First-principles data

Compound & Space group & Theory & net magnetization [μB/atom] \\
\hline
molybdenum mononitride (MoN) & R3m & DFT-r2SCAN & 0.00 \\